DFT results

When a neutral germanium monovacancy (VGe) (site 2 of 9) in Ge9Si2C in P3m1 (48-atom cell) is calculated with r²SCAN, the electronic density of states near the Fermi level (within about 0.4 eV) is 0.144 states/eV per atom.
We ran SOGGA on Pd2As in Cc and found that its electronic density of states near the Fermi level (within about 0.4 eV) is 0.382 states/eV per atom.
When zinc substituting for cobalt (ZnCo) in CsCl-type CoSi (1 in 16) is calculated with r2SCAN+rVV10, the electronic density of states near the Fermi level (within about 0.4 eV) is 0.538 states/eV per atom, the spin polarization near EF is -58.88 %, the total spin magnetic moment of the cell is 12.16 μB and the maximum local spin moment is 0.925 μB.
We ran HSE06 on Ti4InN2Se in Amm2 and found that its electronic density of states near the Fermi level (within about 0.4 eV) is 0.393 states/eV per atom.